Computed values

Formula & Space group & Theory & Result \\
\hline
LiVAs & P4/nmm & r2SCAN & unit cell volume 96.48 Å³; number of atoms in the cell 6 \\
PbSrCu₂Lu₂S₆ & Amm2 & PBEsol & unit cell volume (Z = 2) 485.2 Å³ \\
Mo₂W₃Nb & Imma & SevenNet-l3i5 (machine-learned potential) & unit cell volume (24 atoms) 393.0 Å³ \\
antiperovskite Ca3SnO & Pm-3m & SevenNet-0 (machine-learned potential) & unit cell volume 113.5 Å³; number of atoms in the cell 5 \\
ZnCoSc & Imma & r2SCAN & unit cell volume (12 atoms) 174.6 Å³ \\
Ni₂AgN₄F₅ & I4/mmm & r²SCAN+rVV10 & unit cell volume 355.4 Å³; number of atoms in the cell 24 \\
Co₄YB & P6/mmm & r2SCAN & unit cell volume (Z = 2) 147.7 Å³; volume per atom 12.31 Å³ \\
W₂Te₃Se & Cmce & r²SCAN+rVV10 & unit cell volume (48 atoms) 1178 Å³ \\